Computed values

Bi3 Sb2 (space group Cm, No. 8)
functional: r2SCAN+rVV10
second-order elastic constant C11: 44.0 GPa
second-order elastic constant C12: 15.4 GPa
second-order elastic constant C13: 29.5 GPa
second-order elastic constant C22: 89.2 GPa
second-order elastic constant C23: 33.5 GPa
second-order elastic constant C33: 70.1 GPa

Al1 Ir1 Pd1 Zn1 (space group P4mm, No. 99)
functional: r2SCAN meta-GGA
second-order elastic constant C11: 288 GPa
second-order elastic constant C12: 163 GPa
second-order elastic constant C13: 163 GPa
second-order elastic constant C33: 247 GPa
second-order elastic constant C44: 108 GPa
second-order elastic constant C66: 118 GPa

Ag1 Ru2 Zn9 (space group P4/mmm, No. 123)
functional: r2SCAN meta-GGA
second-order elastic constant C11: 163 GPa
second-order elastic constant C12: 128 GPa
second-order elastic constant C13: 106 GPa
second-order elastic constant C33: 180 GPa
second-order elastic constant C44: 70.5 GPa
second-order elastic constant C66: 88.6 GPa

Ni8 P1 (space group I4/mmm, No. 139)
functional: r2SCAN meta-GGA
second-order elastic constant C11: 373 GPa
second-order elastic constant C12: 107 GPa
second-order elastic constant C13: 180 GPa
second-order elastic constant C33: 291 GPa
second-order elastic constant C44: 121 GPa
second-order elastic constant C66: 42.9 GPa

Ga1 Rh1 Sn1 (space group F-43m, No. 216)
functional: r2SCAN meta-GGA
second-order elastic constant C11: 151 GPa
second-order elastic constant C12: 101 GPa
second-order elastic constant C44: 31.1 GPa

V11Pt (space group Immm)
functional: r2SCAN meta-GGA
second-order elastic constant C11: 291 GPa
second-order elastic constant C12: 139 GPa
second-order elastic constant C13: 198 GPa
second-order elastic constant C22: 330 GPa
second-order elastic constant C23: 151 GPa
second-order elastic constant C33: 277 GPa

Na8TiAs4 (space group Fd-3m)
functional: r2SCAN meta-GGA
second-order elastic constant C11: 42.9 GPa
second-order elastic constant C12: 19.7 GPa
second-order elastic constant C44: 18.8 GPa

SbBO3 (space group Cc)
functional: r2SCAN+rVV10
second-order elastic constant C44: 20.3 GPa
second-order elastic constant C55: 26.7 GPa
second-order elastic constant C66: 29.7 GPa
second-order elastic constant C15: -10.0 GPa
second-order elastic constant C25: -1.3 GPa
second-order elastic constant C35: 2.5 GPa

wurtzite manganese monoxide
functional: r2SCAN+U
second-order elastic constant C11: 151 GPa
second-order elastic constant C12: 99.7 GPa
second-order elastic constant C13: 98.6 GPa
second-order elastic constant C33: 165 GPa
second-order elastic constant C44: 24.0 GPa

SrMgZn2F8 (space group Cmmm)
functional: r2SCAN meta-GGA
second-order elastic constant C44: 11.5 GPa
second-order elastic constant C55: 46.4 GPa
second-order elastic constant C66: 14.6 GPa

Ag1 O8 Ru1 S2 (space group C2/m, No. 12)
functional: r2SCAN meta-GGA
second-order elastic constant C46: 6.8 GPa

Ag1 Ca1 Te3 Y1 (space group Pnma, No. 62)
functional: r2SCAN+rVV10
second-order elastic constant C44: 22.8 GPa
second-order elastic constant C55: 9.6 GPa
second-order elastic constant C66: 25.9 GPa

GeSb4Se7 (space group P-3m1)
functional: r2SCAN+rVV10
second-order elastic constant C11: 96.0 GPa
second-order elastic constant C12: 26.0 GPa
second-order elastic constant C13: 20.7 GPa
second-order elastic constant C33: 41.8 GPa
second-order elastic constant C44: 21.5 GPa
second-order elastic constant C14: 10.0 GPa

Au2 Ba1 Ca1 Sr1 (space group C2/m, No. 12)
functional: r2SCAN meta-GGA
second-order elastic constant C46: -0.4 GPa

Mg8 Sc1 (space group I4/mmm, No. 139)
functional: r2SCAN meta-GGA
second-order elastic constant C11: 81.4 GPa
second-order elastic constant C12: 11.7 GPa
second-order elastic constant C13: 31.4 GPa
second-order elastic constant C33: 63.7 GPa
second-order elastic constant C44: 38.4 GPa
second-order elastic constant C66: 3.9 GPa

La3 S7 Sc2 (space group Cm, No. 8)
functional: r2SCAN meta-GGA
second-order elastic constant C46: -6.0 GPa